| crystal | space group | theory | electron mass (at 17° from the normal to the ac plane) [m_e] | electron mass (at 28° from [10−1]) [m_e] | electron mass (at 17° from [111]) [m_e] |
|---|---|---|---|---|---|
| PdTeBr2 | P-1 | r2SCAN+rVV10 | 0.46 | 0.64 | 0.86 |